Simulation summary

At the r2SCAN+rVV10 level, CdLa3N (space group Pm-3m) shows a calculated density of 6.75 g/cm^3, an E_hull (compound itself excluded from the hull) of 12 meV per atom, an E_coh of 4.61 eV/atom and a density of states at the Fermi level of 0.77 per eV per atom.
According to r²SCAN, GaCs3F6 (space group C2/m) has a calculated density of 4.68 g/cm^3 and an E_coh of 4.06 eV/atom.
According to r²SCAN, Pd2EuSb2 (space group P4/nmm) has a calculated density of 8.80 g/cm^3, an E_coh of 3.94 eV/atom and a density of states at the Fermi level of 0.54 per eV per atom.
According to r2SCAN+rVV10, PbCsIO6 (space group P312) has a calculated density of 5.47 g/cm^3, an E_hull (compound itself excluded from the hull) of 54 meV per atom and an E_coh of 3.39 eV/atom.
According to r²SCAN, TaAg2NaTe4 (space group P-42m) has a calculated density of 4.92 g/cm^3, an E_hull (compound itself excluded from the hull) of 17 meV per atom and an E_coh of 3.41 eV/atom.
At the r²SCAN level, IrMg2H7 (space group Fm-3m) shows a calculated density of 5.60 g/cm^3, an E_hull (compound itself excluded from the hull) of 162 meV per atom and an E_coh of 2.91 eV/atom.
At the r2SCAN+rVV10 level, Tl2Ca3C4N8 (space group P-3m1) shows a calculated density of 4.18 g/cm^3, an E_hull (compound itself excluded from the hull) of 33 meV per atom and an E_coh of 5.46 eV/atom.
According to r2SCAN+rVV10, spinel In2MgSe4 has a calculated density of 5.26 g/cm^3, an E_hull (compound itself excluded from the hull) of 10 meV per atom and an E_coh of 3.47 eV/atom.
At the r²SCAN level, BeB2C2 (space group Pmm2) shows a calculated density of 2.30 g/cm^3, an E_hull (compound itself excluded from the hull) of 170 meV per atom, an E_coh of 6.26 eV/atom and a density of states at the Fermi level of 0.08 per eV per atom.
According to r²SCAN, ZrRh3B (space group Pm-3m) has a calculated density of 9.82 g/cm^3, an E_hull (compound itself excluded from the hull) of 36 meV per atom, an E_coh of 6.44 eV/atom and a density of states at the Fermi level of 0.02 per eV per atom.
At the r²SCAN level, Li2Mg2In (space group R3m) (no spin) shows a calculated density of 2.99 g/cm^3 and a density of states at the Fermi level of 0.251 per eV per atom.
According to r2SCAN+rVV10, Cs3SbS4 (space group Cmc21) has a calculated density of 3.70 g/cm^3, an E_hull (compound itself excluded from the hull) of 33 meV per atom and an E_coh of 3.28 eV/atom.